{"compound": "LuSc5Au6Sb8", "space_group": "I-4", "system": "temperature: 600, bands: hse06, carriers: holes, doping: 19", "method": "AMSET without the carriers' screening of phonons (r2SCAN's bands fitted to HSE06's, with spin-orbit coupling)", "mobility of holes at 600 K by AMSET [cm²/(V s)]": 18, "mobility of holes at 600 K by AMSET along the second-best axis [cm²/(V s)]": 19, "share of polar phonons in the pure crystal's scattering of holes at 600 K [%]": 82, "rate at which polar phonons scatter holes in the pure crystal at 600 K [per ps]": 48.7, "mobility with 10¹⁹ holes per cm³ at 600 K by AMSET [cm²/(V s)]": 16, "conductivity with 10¹⁹ holes per cm³ at 600 K by AMSET [S/cm]": 26}
{"compound": "NaNb3Te4O16", "space_group": "P21/m", "method": "r2SCAN", "electron density of states mass [m_e]": 4.7, "effective density of conduction states at 300 K [per cm³]": 2.6e+20, "distance to the next conduction band [eV]": 0.26, "hole mass [m_e]": 3.4, "hole density of states mass [m_e]": 3.3, "effective density of valence states at 300 K [per cm³]": 1.5e+20}
{"compound": "tetragonal AlAgGeO4", "space_group": "#82", "method": "r2SCAN", "isochoric specific heat at 298 K [J/(g K)]": 0.466}
{"compound": "In0.938Mo0.062P", "space_group": "#216", "system": "randomly mixed alloy", "method": "r2SCAN+rVV10", "energy of formation [eV/atom]": -0.29}
{"compound": "triclinic V2Lu2O7", "space_group": "#1", "method": "r2SCAN+U and HSE06", "static permittivity": 25.3}
{"compound": "monoclinic AlGaNb2", "space_group": "#11", "method": "r2SCAN", "volume [Å³/atom]": 16.6}
{"compound": "tetragonal AlKTe2", "space_group": "#140", "method": "r2SCAN", "density [g/cm³]": 4.07, "cohesive energy [eV/atom]": 3.21}
{"compound": "triclinic KSb2Se4", "space_group": "#2", "method": "r2SCAN+rVV10", "elastic constant (C11) [GPa]": 28.6, "elastic constant (C12) [GPa]": 14.3, "elastic constant (C13) [GPa]": 18.2, "elastic constant (C22) [GPa]": 53.8, "elastic constant (C23) [GPa]": 18.5, "elastic constant (C33) [GPa]": 37.3}